Computed values

1. elemental bismuth-II: SevenNet-l3i5 (machine-learned potential) cell volume V 136.5 Å³, number of atoms in the cell 4, volume per atom 34.12 Å³
2. AlCZr$_{2}$ MAX phase: LDA cell volume V (8 atoms) 133.3 Å³, volume per atom 16.66 Å³
3. Lu$_{2}$Pt$_{2}$Sn [P4/mbm, #127]: GGA-PBE cell volume V (Z = 2) 213.3 Å³
4. rock-salt CsF [Fm-3m]: LDA cell volume V (Z = 4) 196.8 Å³
5. Cd$_{2}$CuO$_{8}$P$_{2}$ [P$\bar{1}$, #2]: GGA-PBEsol cell volume V (Z = 1) 164.3 Å³
6. 3R-molybdenum(IV) selenide: PBE+D3(BJ) cell volume V (hexagonal axes) 177.3 Å³, number of formula units Z 3, volume per atom 19.70 Å³
7. Cs2AgBiCl6 double perovskite [Fm-3m]: r²SCAN cell volume V 1269 Å³, number of formula units Z 4, volume per atom 31.73 Å³
8. CdMg$_{4}$O$_{6}$Zn [C2/m, #12]: MACE-MPA-0 (machine-learned potential) cell volume V (Z = 2) 250.1 Å³, volume per atom 10.42 Å³
9. Rb2LiAsF6 [Fm-3m]: HSE06 cell volume V (Z = 4) 600.1 Å³
10. InLaMg$_{2}$Si [I4mm, #107]: GGA-PBEsol cell volume V 233.5 Å³, number of atoms in the cell 10
11. B3 zinc monoxide: revPBE cell volume V (8 atoms) 101.2 Å³
12. InO$_{3}$Sc [R32, #155]: RPBE cell volume V (hexagonal axes) 391.3 Å³, number of formula units Z 6, volume per atom 13.04 Å³
13. As$_{4}$TlY$_{3}$Zn [P$\bar{4}$3m, #215]: PET-OMat-S (machine-learned potential) cell volume V 296.9 Å³, number of atoms in the cell 9
14. AgIn$_{2}$Pt [P4/mmm, #123]: HSE06 cell volume V 75.83 Å³, number of formula units Z 1
15. Cd3TeSe2 [Cm]: PET-MAD-S 1.6 (machine-learned potential) cell volume V (24 atoms) 742.7 Å³, volume per atom 30.95 Å³
16. Pd9ZnAl2 [P4/mmm]: r²SCAN cell volume V 174.2 Å³, number of atoms in the cell 12